compound; space group; functional; electronic DOS at the Fermi energy [per eV per atom]
intermetallic Fe8Ni; No. 139; DFT-r2SCAN; 0.41
Ca3Pd2Si2 (calcium palladium silicide); No. 57; DFT-r2SCAN; 0.30
intermetallic Mg3Ag3Ga8; No. 71; DFT-r2SCAN; 0.20
Ca3Fe2Ge7 (calcium iron germanide); No. 65; DFT-r2SCAN; 0.51
intermetallic SrMg2Ga6; No. 71; DFT-r2SCAN; 0.27
intermetallic Zr3Ta4; No. 139; DFT-r2SCAN; 1.12
O12SSi3Yb5; No. 176; DFT-r2SCAN; 0.91
NPTi3; No. 63; DFT-r2SCAN; 0.42
K3Ce3InSe8 (potassium cerium indium selenide); No. 166; r2SCAN+rVV10; 0.95
intermetallic Mg2Rh3Ga5; No. 15; DFT-r2SCAN; 0.36
intermetallic Ag4Zn; No. 71; DFT-r2SCAN; 0.26
Tm3Cu4Sn4; C2/m; DFT-r2SCAN; 0.21